First-principles data

Cd27Se4Te23 (F-43m, #216) by r²SCAN+rVV10 -> total spin moment 0.00 μB per formula unit
Ba3CoN2O (P4/mmm) by DFT (r2SCAN) (remark: other calculations of this phase find no net moment) -> net moment 2.96 μB/formula unit
Li2Ni4AlSi (P4/mmm) by DFT (r2SCAN) -> total magnetic moment 0.00 μB per formula unit
KLa2O6Os (P21/c, #14) by DFT (r2SCAN) -> magnetic moment per formula unit 0.00 μB